Simulation summary

Compound & Space group & Theory & Remark & Result \\
\hline
CaYPt2 & P4/mmm & r2SCAN & - & cell volume V (4 atoms) 84.56 Å³; volume per atom 21.14 Å³ \\
monoclinic ScYLi₂Te₄ & P2/m & SevenNet-0 (machine-learned potential) & - & cell volume V 220.5 Å³; number of atoms in the cell 8 \\
tetragonal IrNi₂Sb & P4/mmm & r2SCAN & - & cell volume V (4 atoms) 54.56 Å³ \\
orthorhombic Rh₅MnNb₂ & Pbam & r2SCAN & - & cell volume V (16 atoms) 234.1 Å³ \\
tetragonal GaMn₂AgSe₄ & I4̄2m & HSE06 & not the ground state & cell volume V (Z = 2) 410.4 Å³ \\
orthorhombic Zn₂PbO₃ & Immm & HSE06 & - & cell volume V 151.6 Å³; number of formula units Z 2; volume per atom 12.63 Å³ \\
Sm2Tl & Pmmn & r2SCAN & - & cell volume V (Z = 4) 356.9 Å³ \\
La2CuNi2 & Immm & vdW-DF-C09 & - & cell volume V (10 atoms) 186.0 Å³; volume per atom 18.60 Å³ \\